Calculations on ReSi3P3 (Pm) with DFT-r2SCAN yield a cell volume (14 atoms) of 266.6 Å³.